crystal  space group  system  functional  remark  result
ZnTi5Nb6O26  P2/m  -  r²SCAN  -  formation energy -2.97 eV per atom
BaGa2Po4  I422  -  r2SCAN+rVV10  -  quadrupole coupling size (Ga) 2.39 MHz; highest NQR line (Ga) 1.37 MHz; field gradient Vzz (Po) -84.8 ×10²¹ V/m²; field gradient's asymmetry (Po) 0.24
TaIrZn  P-62m  -  r²SCAN  -  plasma frequency 3.49 eV; rms Fermi velocity 3.08 ×10⁵ m/s; resistivity times mean free path 14.4 ×10⁻¹⁶ Ω m²; lowest plasma frequency 2.96 eV; highest plasma frequency 4.36 eV; resistivity times mean free path along best axis 9.08 ×10⁻¹⁶ Ω m²
Gd(SeO3)F  P-1  -  r2SCAN shifted to the HSE06 gap  -  refractive index at long wavelengths 1.72; electronic permittivity 2.94; refractive index at 589 nm 1.74; birefringence at long wavelengths 0.166; birefringence at 589 nm 0.178; Abbe number 46
Rb3Bi  -  (110)-oriented film, approximately 10 Å thick, with Na on the outermost Rb sites  HSE  -  theoretical band gap 0.00 eV
Ni6Sn2Si  P-62m  -  r²SCAN  -  width of hyperbolic range 0.00 eV; mean interband ε2 from 800 to 2500 nm 31
KPtAg  Imma  -  r²SCAN  -  magnetic moment 0.00 μB per atom
HgGeTe  P3m1  -  N12-SX  -  density of states within about 0.4 eV of the Fermi level 0.130 states/eV per atom
YPdCu  C2/m  -  r²SCAN  -  states at the Fermi level 0.46 per eV per atom
Cu2SiO3  P212121  (011) surface  r²SCAN  may be polar  surface energy 0.68 J/m²
V2OF8  Cc  -  r2SCAN+U+rVV10  -  magnetic moment 0.00 μB per atom
Ba2MgBiSb  Cmc21  O on Bi's site  r2SCAN+rVV10 with HSE06 band edges  -  unpaired electrons (charge +1) 0.00; unpaired electrons (charge 0) 1
NbMoS2Se2  Pm  -  r2SCAN+D3(BJ)  -  lattice constant a 5.741 Å; lattice constant b 3.312 Å; lattice constant c 12.62 Å
BaZn11Al  C2/m  -  r²SCAN  -  mean Bader charge (Ba) 1.08 e; mean Bader charge (Zn) -0.17 e; mean Bader charge (Al) 0.76 e
Lu15ScO24  C2  -  r²SCAN  -  largest Pockels coefficient 0.27 pm/V; largest n3r 2.11 pm/V; largest n3r over the permittivity along the field 0.16 pm/V
InP0.75As0.25/Ga0.5625In0.4375As heterostructure, pseudomorphic on InP(001)  -  -  HSE06 + spin-orbit coupling  -  electron barrier from the first layer into the second -0.186 eV; hole barrier from the first layer into the second -0.281 eV; theoretical first layer's gap 1.094 eV; theoretical second layer's gap 0.627 eV
RbBaUS4  I4mm  -  r2SCAN+rVV10  -  bulk modulus 47 GPa
Sc4PtAg  F-43m  -  r²SCAN  -  bulk modulus 85 GPa
double perovskite Ba2NiWO6  -  temperature: 300, mass of: W, mass: 58.7  Boltzmann equation in r2SCAN+U, with W's mass set to 58.7  -  mean width of the phonons, as a share of their frequency, at 300 K by the Boltzmann equation in r2SCAN+U, with one element's mass changed 1.43 %; share of the lattice thermal conductivity that is tunnelling between modes at 300 K by the Boltzmann equation in r2SCAN+U, with one element's mass changed 4.00 %; share of the heat-carrying phonons' scattering that is by four-phonon collisions at 300 K by the Boltzmann equation in r2SCAN+U, with one element's mass changed 6.9 %; free path beyond which half of the heat is carried at 300 K by the Boltzmann equation in r2SCAN+U, with one element's mass changed 30.1 nm
Ti2GeO6  P42/mnm  -  r²SCAN  -  nearest neighbours (Ge–O) 1.88 Å; nearest neighbours (Ti–O) 1.94 Å
BaMg2PtGa  P4/mmm  -  r²SCAN  -  plasma frequency 2.51 eV; rms Fermi velocity 4.68 ×10⁵ m/s; resistivity times mean free path 42.1 ×10⁻¹⁶ Ω m²; lowest plasma frequency 2.50 eV; highest plasma frequency 2.53 eV; resistivity times mean free path along best axis 36.9 ×10⁻¹⁶ Ω m²
PaRuAsH  P4/nmm  -  r²SCAN  -  formation energy -0.74 eV per atom
Sr2Au6In  P-3m1  -  r²SCAN  -  unscreened plasma energy of free electrons 4.85 eV; least unscreened plasma energy over polarisations 3.65 eV; plasmonic quality −ε1/ε2 at 633 nm 0.78; sunlight absorbed by an opaque piece 31 %; daylight through a 10 nm film 30 %; width of hyperbolic range 0.00 eV
NiTe  R3m  -  r²SCAN  -  width of hyperbolic range 0.00 eV; mean interband ε2 from 800 to 2500 nm 34
(101) Cu2GeTe3 surface  Imm2  -  r2SCAN+rVV10  -  surface energy 0.45 J/m²
Li4TlBiO6  C2  -  HSE  -  theoretical least direct gap 2.96 eV; theoretical band gap with spin-orbit coupling 2.78 eV; theoretical least direct gap with spin-orbit coupling 2.96 eV
Zn2PAs3  Cmc21  -  vdW-DF3-opt2  doubtful: the gap is so narrow that the bands may be inverted  electron effective mass 0.34 electron masses
Cs4Au2PAs  Amm2  -  GGA-PBEsol  doubtful  mean electronic relative permittivity 7.544; long-wavelength refractive index (mean over directions) 2.747
PuOs2  Fd-3m  -  r²SCAN  -  unscreened plasma energy of free electrons 2.94 eV; lowest plasmon 16.01 eV; plasmonic quality −ε1/ε2 at 633 nm 0.41; sunlight absorbed by an opaque piece 34 %; daylight through a 10 nm film 13 %; mean interband ε2 from 800 to 2500 nm 66
indium tin gallium oxide glass (Sn/(In+Sn+Ga) = 0.29, Ga/(In+Sn+Ga) = 0.07)  -  -  r2SCAN+rVV10  a learned potential made the glass  mean Born charge (Ga) 3.04 e; mean Born charge (In) 3.29 e; mean Born charge (O) -2.12 e; mean Born charge (Sn) 4.01 e
MoNi4Pd3  I4/mmm  -  r²SCAN  -  field gradient Vzz (Mo) 0.97 ×10²¹ V/m²; field gradient's asymmetry (Mo) 0.00; quadrupole coupling size (Mo) 0.514 MHz; highest NQR line (Mo) 0.154 MHz; field gradient Vzz (Ni) -2.60 ×10²¹ V/m²; field gradient's asymmetry (Ni) 0.92
Sr2Ag4InGe3  P-4m2  -  r²SCAN  -  field gradient Vzz (Sr) 2.38 ×10²¹ V/m²; field gradient's asymmetry (Sr) 0.51; quadrupole coupling size (Sr) 17.6 MHz; highest NQR line (Sr) 2.86 MHz; field gradient Vzz (In) -9.21 ×10²¹ V/m²; field gradient's asymmetry (In) 0.00